| Formula | Space group | System | Method | Remark | Result |
|---|---|---|---|---|---|
| interface between largely disordered Tl₃Pt and amorphous ZrO₂, with 7 interfacial O atoms per nm² | - | - | r2SCAN | a learned potential made the glass | work function of the separated electrode 4.604 eV |
| PdCu₆Sn | P6̄m2 | - | r2SCAN | - | palladium 4d density of states at the Fermi energy per eV per palladium atom 0.25; copper 3d density of states at the Fermi energy per eV per copper atom 0.087; tin 5s density of states at the Fermi energy per eV per tin atom 0.070; tin 5p density of states at the Fermi energy per eV per tin atom 0.40 |
| ZrTiTa₂Mo₆ | Amm2 | -1.5% biaxial strain in the (001) plane | PET-OMat-S (machine-learned potential) | - | E_strained − E_unstrained 5.534 meV/atom; average in-plane stress (tensile positive) -3.582 GPa |
| ZrTaGe2Sb2 | P4mm | - | r2SCAN | metallic, and in good metals electrons carry most of the heat | K/G 1.46; longitudinal sound velocity 5.02 km/s; transverse elastic wave velocity vt 3.00 km/s; average speed of sound 3.32 km/s; Debye temperature 364 K; κL,min 0.83 W/(m K) |
| Ti8Rh3Pd | P4/mmm | - | r2SCAN | - | compression modulus 167 GPa |
| LaAu₂ZnPb | P4/nmm | - | optB88-vdW | doubtful: it includes the strain energy of another functional's geometry | enthalpy of formation -0.43 eV per atom |
| Cm₂Tc₂O₇ | Fd3̄m | - | r2SCAN | - | first-neighbor distance r(Tc–O) 2.02 Å; Cm–O nearest-neighbor distance 2.25 Å |
| HfNbS₄ | C2/m | - | PBEsol+DMFT | - | largest long-lived d-shell local moment in the paramagnetic state 0.210 μ_B; largest equal-time local magnetic moment of any d shell 1.674 μ_B; m*/m_band 1.119 |